As1 Mo1 (No. 109) by HSE06 hybrid DFT -> volume per atom 15.8 Å³ per atom
F6 Mn2 Sn1(11-20) slab (No. 162), 5.5 Å thin film by r2SCAN+rVV10 -> net magnetic moment μ 1.11 μ_B/atom
As1 K3 (No. 194) by r2SCAN+rVV10 -> pressure coefficient of the band gap dE_g/dP 88.9 meV/GPa, calculated hydrostatic deformation potential of the gap (dE_g/dlnV) -1.38 eV, calculated hydrostatic deformation potential of the lowest direct gap (dE/d ln V) -1.72 eV, bulk modulus B 15.5 GPa
Hf1 P2 S6 (No. 43), vacancy on the sulfur sublattice (V<sub>S</sub>), 16b site (0.01, 0.22, 0.99) by HSE06 hybrid DFT (remark: From another starting structure this defect rearranged the whole cell, so a lower form exists, its energies are upper limits, and its levels may be wrong) -> (+1/0) defect level above the top of the valence band 0.08 eV, (+1/0) defect level below the bottom of the conduction band 3.17 eV
Na1 Sb1 Se2 (No. 15) by r2SCAN+rVV10 -> calculated density 4.76 g/cm³, energy above the convex hull of competing phases -55 meV/atom, cohesive energy (E<sub>coh</sub>) 3.08 eV/atom; vs experiment: Na1 Sb1 Se2 (β, NaCl type, high-temperature modification, Fm-3m): density 4.73 g/cm³ (X-ray density)
Ag8 Al1 Zn2 (No. 12) by r2SCAN meta-GGA -> Ag 4d orbital occupancy per atom 9.8, mean energy of the filled silver 4d states measured from the Fermi level -5.14 eV, Zn 3d orbital occupancy per atom 10, mean energy of the filled zinc 3d states measured from the Fermi level -7.73 eV, Al 3p orbital occupancy per atom 2.7, mean energy of the filled aluminum 3p states measured from the Fermi level -3.46 eV
B1 Cr2(110) slab (No. 140), terminated by 2 Cr over Cr by r2SCAN meta-GGA -> work function 4.84 eV; vs experiment: B1 Cr2 (phase not stated): work function 2.58 eV (298 K)
Mg2IrSn (P63/mmc) by G0W0@r2SCAN -> hot-electron lifetime at 2 eV (G0W0) 8.2 fs, electron λ<sub>inel</sub> (2 eV, G₀W₀) 5.3 nm, electron λ<sub>inel</sub> (5 eV, G₀W₀) 2.1 nm, inelastic lifetime τ of 2 eV holes in the G0W0 approximation 6.3 fs, inelastic mean free path (IMFP) of 2 eV holes from G₀W₀ 1.5 nm
tetragonal In (101) on a trigonal CaI<sub>2</sub> (0001) substrate by r2SCAN+rVV10 (remark: this method failed a lab check: work of separation) -> interfacial work of separation 0.215 J m⁻²
Br8 Sr2 Tl1 Y1 (No. 10) by r2SCAN+rVV10 -> volume per atom 36.5 Å³ per atom
tetragonal Zn<sub>3</sub>P<sub>2</sub>, -3% biaxial strain parallel to (001) by HSE06 hybrid DFT -> calculated E<sub>gap</sub> 1.01 eV; vs experiment: unstrained Zn3P2 (P42/nmc): band gap 1.5 eV (300 K, direct)
Ag1 Ca1 O8 Se2 (No. 12) by HSE06 hybrid DFT -> ion-clamped dielectric constant 3.30, n 1.82, optical birefringence 0.227, below-gap reflectance 0.084, electronic contribution to the polarizability 18.4 Å³ per formula unit